Calculated properties

With HISS, we obtain for BaAg₂ZnSb (space group Imm2) a unit-cell volume (10 atoms) of 254.1 Å³.